DFT results

r²SCAN run on Hf3H2S2 (I41/acd) finished: volume of the unit cell = 757.7 Å³, number of atoms in the cell = 56
r²SCAN run on β-CuRbC2 finished: volume of the conventional unit cell = 99.65 Å³, number of formula units Z = 1
r²SCAN+rVV10 run on Ti2LaBaS6 (P-6m2) finished: unit cell volume (Z = 1) = 211.9 Å³
PBE+D3(BJ) run on WMoSSe3 (P3m1) finished: unit cell volume = 115.0 Å³, number of atoms in the cell = 6
r²SCAN run on Nb4W4CuHg (C2/m) finished: cell volume (Z = 4) = 675.6 Å³, volume per atom = 16.89 Å³
MACE-MPA-0 (machine-learned potential) run on Nb3MnLi2O8 (R3m) finished: cell volume V (hexagonal axes) = 508.8 Å³, number of atoms in the cell = 42, volume per atom = 12.11 Å³
SevenNet-l3i5 (machine-learned potential) run on Al2ZnHf (I4/mmm) finished: unit cell volume = 137.1 Å³, number of atoms in the cell = 8, volume per atom = 17.13 Å³
r²SCAN run on Ag6Ba12N (R-3) finished: unit cell volume (hexagonal axes, Z = 3) = 2465 Å³
r²SCAN+rVV10 run on η-trimanganese dinitride finished: unit cell volume = 104.5 Å³, number of formula units Z = 2, volume per atom = 10.45 Å³
mBEEF run on ZrNbGe (P4/nmm) finished: cell volume V (6 atoms) = 109.7 Å³
PET-MAD-S 1.6 (machine-learned potential) run on ZrGe (Pnma) finished: cell volume V (8 atoms) = 151.4 Å³
PBE+D3(BJ) run on ordered Ge1.5Si1.5N4 (R-3m) finished: unit cell volume (hexagonal axes) = 386.8 Å³, number of atoms in the cell = 42, volume per atom = 9.210 Å³
PBEsol run on Al2Mo3Ti3C4 (P-3m1) finished: cell volume (12 atoms) = 144.9 Å³
r²SCAN run on Al3GaAs4 (P63mc) finished: unit-cell volume = 365.9 Å³, number of formula units Z = 2
PET-OMAD-S (machine-learned potential) run on Pd6BC (P312) finished: unit cell volume = 102.7 Å³, number of atoms in the cell = 8, volume per atom = 12.84 Å³
PBEsol run on Ga3NAs2 (P3m1) finished: cell volume V (Z = 2) = 225.1 Å³, volume per atom = 18.75 Å³